DFT results

Rb2AcYS4 (P2/m), on the lattice of Rb2AcYSe4
functional: r²SCAN
εs: 17

BaScAgS2Se (Cmcm, no. 63)
functional: GGA-PBEsol
remark: doubtful
εs: 27

Au2SnF8 (P-1)
functional: r2SCAN and r2SCAN+rVV10
εs: 7

InTaO4 (C2/m, no. 12)
functional: r²SCAN
εs: 11

MgNiSiO4 (Pnma, no. 62)
functional: r2SCAN+U and HSE06
εs: 7
lab value: static permittivity = 6.61 (olivine, ceramic, microwave frequency, 91.1% dense, Hakki-Coleman resonator)

K2PdO3 (C2/m, no. 12)
functional: GGA-PBEsol
remark: doubtful
εs: 20

CsAcS2 (P63/mmc, no. 194)
functional: LDA
εs: 12

14H-SiC
functional: r²SCAN
εs: 10
lab value: SiC (6H, P63mc): static permittivity = 9.7